Computed values

Ca5 La1 Mg6 [Immm, No. 71] was studied in DFT (r2SCAN), where its interband imaginary permittivity ε″ at 3 eV equals 6.9 and its interband imaginary permittivity ε″ at 5 eV equals 2.3.

Within DFT (r2SCAN), Nb1 Ni2 Sn1 [P63/mmc, No. 194] is found to have an average net Bader charge per Ni atom of -0.64 e, an average net Bader charge per Nb atom of 1.20 e and an average net Bader charge per Sn atom of 0.08 e.